Ba2CuGeSi2 in Fmmm, orthorhombic
functional: r2SCAN
elastic constant C11: 130 GPa
elastic constant C12: 25.7 GPa
elastic constant C13: 24.1 GPa
elastic constant C22: 103 GPa
elastic constant C23: 23.7 GPa
elastic constant C33: 130 GPa

La2RuCu3Sn4 in P-4m2, tetragonal
functional: r2SCAN
elastic constant C11: 123 GPa
elastic constant C12: 66.8 GPa
elastic constant C13: 73.1 GPa
elastic constant C33: 130 GPa
elastic constant C44: 35.9 GPa
elastic constant C66: 42.5 GPa